Computed values

At the DFT (PBE) level, lithium aluminide [P63/mmc] shows a magnetic moment per formula unit of 0.00 μB.

According to r2SCAN+U, LiMnO2 [Pmmn] has a magnetic moment of 0.00 μB/formula unit.

According to PBEsol+SOC, PuRh3B2 [P6/mmm] (remark: other calculations of this phase find no net moment) has a magnetic moment of 4.89 μB per formula unit.

At the DFT (r2SCAN) level, intermetallic ScPd3Au2 [Cmmm] shows a total magnetic moment per formula unit of 0.00 μB.

At the r2SCAN+rVV10 level, TiNb3Se6 (titanium niobium selenide) [P6322] (remark: the magnetic order is undecided) shows a total magnetic moment of 1.01 μB per formula unit.

According to DFT (r2SCAN), intermetallic Ti3Os2BeGa3 [P-62m] has a total magnetic moment per formula unit of 0.00 μB.

At the hybrid DFT (HSE06) level, Ba1 Cd1 F1 P1 [P4/nmm] shows a total magnetic moment of 0.00 μB per formula unit.

At the DFT (r2SCAN) level, magnesium dimolybdate [P42/m] shows a total spin moment per formula unit of 0.00 μB.

According to DFT (PBE), Co4 Ge1 Mn2 Sb1 [R-3m] (remark: another spin order may be lower) has a total spin moment per formula unit of 10.94 μB.

According to DFT (r2SCAN), intermetallic La3MgCu3 [Cmcm] has a net moment of 0.00 μB/formula unit.

At the DFT (r2SCAN) level, Cu2 Hf1 In2 O8 Sn1 [Imm2] shows a magnetic moment of 0.34 μB per formula unit.

According to WC, intermetallic MnCoNi2 [Pmmm] has a magnetic moment per formula unit of 0.00 μB.

According to DFT (r2SCAN), Ru2TiGe (ruthenium titanium germanide) [Fm-3m] has a magnetic moment of 0.00 μB per formula unit.

At the HSE12s level, B1 C3 Co2 [Fmmm] (remark: doubtful: it relaxed to a cell whose proportions differ from the given one's by over 8%; another spin order may be lower) shows a magnetic moment of 3.49 μB/formula unit.

According to DFT (LDA), Na2Li2IrO4 (sodium lithium iridium oxide) [C2/m] has a magnetic moment per formula unit of 0.80 μB.

At the r2SCAN+rVV10 level, Tl2HgBe2F8 [R-3m] shows a net moment per formula unit of 0.00 μB.